DFT results

Calculations on La5Ni2Al3 in Cmcm with r2SCAN yield a lightness in the CIE L*a*b* color space of 81, a color coordinate a* of -4, a b* of 3 and a chroma (C*_ab) of 5.

With r2SCAN, we obtain for Sc6AuAl5 in Cmmm, no. 65 a lightness in the CIE L*a*b* color space of 79, a color coordinate a* of 1, a b* of 5 and a chroma (C*_ab) of 5.

With r2SCAN, we obtain for Ca2Au2In3Ga in Cm, no. 8 a lightness in the CIE L*a*b* color space of 80, a color coordinate a* of 1, a b* of -5 and a chroma (C*_ab) of 5.

With r2SCAN, we obtain for Zr6AlSb2 in P-62m a lightness in the CIE L*a*b* color space of 75, a color coordinate a* of 9, a b* of 5 and a chroma (C*_ab) of 10.